When MgSnCSe [R3m] is calculated with DFT (PBEsol), the unit cell volume (hexagonal axes, Z = 3) is 259.1 Å³ and the volume per atom is 21.59 Å³.
When PtAg3 [Pm-3m] is calculated with rMS-RPBEl, the unit cell volume is 65.98 Å³ and the number of formula units Z is 1.
We ran PET-OMAD-S (machine-learned potential) on ZrPdGa [P63/mmc] and found that its unit-cell volume (Z = 2) is 99.51 Å³.
When Si2GeC [P-4m2] is calculated with DFT (PBEsol), the unit cell volume (4 atoms) is 60.10 Å³.
When ordered Si0.5Ge0.5 [P-3m1] is calculated with PET-MAD-S 1.6 (machine-learned potential), the cell volume V (4 atoms) is 85.66 Å³.
When Ag2HPS4 [P1] is calculated with PET-MAD-S 1.6 (machine-learned potential), the unit cell volume (Z = 1) is 161.6 Å³.
When KMoOsO6 [P312] is calculated with CHGNet 0.3.0 (machine-learned potential), the unit-cell volume is 142.8 Å³ and the number of formula units Z is 1.
When CsCl-type YAu is calculated with rVV10, the conventional cell volume is 47.68 Å³ and the number of formula units Z is 1.
We ran DFT (r2SCAN) on ZnMnF5 [P-1] and found that its cell volume V is 172.6 Å³ and its number of atoms in the cell is 14.
When YTh3 [Pm-3m] is calculated with DFT (r2SCAN), the unit cell volume (Z = 1) is 129.3 Å³.
When Ta2W3CN4 [Amm2] is calculated with DFT (PBEsol), the volume of the conventional unit cell (Z = 2) is 206.7 Å³.
We ran hybrid DFT (HSE06) on Sr3MgSi2O8 [C2/c] and found that its conventional cell volume is 717.4 Å³ and its number of formula units Z is 4.
When LuTi2Al3Ga [Fmm2] is calculated with PET-OMAD-S (machine-learned potential), the cell volume is 483.9 Å³ and the number of atoms in the cell is 28.
When Ca2CuS3 [Immm] is calculated with DFT (r2SCAN), the cell volume V is 251.1 Å³, the number of formula units Z is 2 and the volume per atom is 20.92 Å³.
We ran DFT (r2SCAN) on CaInF5 [Immm] and found that its conventional cell volume is 233.5 Å³ and its number of formula units Z is 2.
When Ba2IrZnO6 [Fm-3m] is calculated with SCAN+rVV10, the cell volume V (40 atoms) is 525.0 Å³.